tetragonal Mn2Ni2IrGa5 (space group P4/mmm) by r2SCAN -> unit cell volume 132.1 Å³, number of formula units Z 1, volume per atom 13.21 Å³
SrLaAu2P2 (space group P-3m1) by HSE12s -> unit cell volume 136.6 Å³, number of formula units Z 1, volume per atom 22.76 Å³
Rb3CeY2S6 (space group C2/m) by r2SCAN+rVV10 -> unit cell volume (Z = 2) 668.4 Å³
triclinic NiMoO4(OH) (space group P-1) by r2SCAN+U -> unit cell volume (16 atoms) 197.4 Å³, volume per atom 12.34 Å³
monoclinic SnSi3Ge6 (space group Cm) by GFN1-xTB (tight binding) -> unit cell volume (20 atoms) 485.4 Å³
rhombohedral Cd3ZnSe4 (space group R3m) by PET-MAD-S 1.6 (machine-learned potential) -> unit cell volume (hexagonal axes) 654.2 Å³, number of formula units Z 3
tetragonal Ba2RuNbO6 (space group P4/mmm) by PBE -> unit cell volume 136.3 Å³, number of atoms in the cell 10, volume per atom 13.63 Å³
cubic NiSi2 (nickel disilicide) (space group Fm-3m) by r2SCAN -> unit cell volume 156.4 Å³, number of formula units Z 4, volume per atom 13.03 Å³
trigonal Ga6Al2PAs7 (space group P3m1) by GFN1-xTB (tight binding) -> unit cell volume (16 atoms) 371.5 Å³, volume per atom 23.22 Å³
hexagonal Zr3N (space group P6322) by r2SCAN -> unit cell volume 146.5 Å³, number of atoms in the cell 8
ZnBi2F8 (space group C2/m) by r2SCAN+D3(BJ) -> unit cell volume (Z = 2) 313.9 Å³, volume per atom 14.27 Å³
rhombohedral Al5P2As3 (space group R3m) by RPBE -> unit cell volume (hexagonal axes) 694.1 Å³, number of formula units Z 3, volume per atom 23.14 Å³
Sc3AlO (space group P63/mmc) by r2SCAN+rVV10 -> unit cell volume (Z = 4) 335.4 Å³
tetragonal LuTi2Co3 (space group P4/mmm) by r2SCAN -> unit cell volume (6 atoms) 87.93 Å³, volume per atom 14.66 Å³
orthorhombic PdSbS (space group Pca21) by r2SCAN+rVV10 -> unit cell volume 240.8 Å³, number of formula units Z 4
orthorhombic YHgInS4 (space group Imma) by r2SCAN -> unit cell volume (28 atoms) 688.2 Å³, volume per atom 24.58 Å³
D022 TaPd3 (space group I4/mmm) by r2SCANh -> unit cell volume (8 atoms) 120.6 Å³
orthorhombic Cr2Pd2Ag3Au (space group Fmmm) by SevenNet-l3i5 (machine-learned potential) (remark: doubtful: it relaxed to a cell whose proportions differ from the given one's by over 8%) -> unit cell volume (32 atoms) 538.6 Å³
monoclinic Cu2FeCrO4 (space group P2/m) by r2SCAN+U -> unit cell volume (Z = 1) 89.60 Å³
orthorhombic LuAl2GaN4 (space group Pmm2) by PBEsol -> unit cell volume 96.20 Å³, number of atoms in the cell 8
KCr2O3 (space group R-3m) by r2SCAN -> unit cell volume (hexagonal axes) 423.0 Å³, number of formula units Z 6
tetragonal LiCu2P2 (space group I4/mmm) by r2SCAN+rVV10 -> unit cell volume 140.0 Å³, number of atoms in the cell 10, volume per atom 14.00 Å³
monoclinic Ga5AlSb6 (space group Cm) by PBE -> unit cell volume (24 atoms) 721.6 Å³, volume per atom 30.07 Å³
NaBeMnSe3 (space group Cmcm) by r2SCAN -> unit cell volume 500.4 Å³, number of atoms in the cell 24